| Formula | Space group | Case | Theory | Seebeck coefficient at 600 K and a carrier concentration of 1e+18 cm⁻³ [uV/K] | Seebeck coefficient at 600 K and a carrier concentration of 1e+19 cm⁻³ [uV/K] | Seebeck coefficient at 600 K and a carrier concentration of 1e+20 cm⁻³ [uV/K] |
|---|---|---|---|---|---|---|
| rhombohedral BaMg₂As₂O₈ | R-3 | conduction-band electrons | HSE06 + spin-orbit coupling | -476 | -282 | -112 |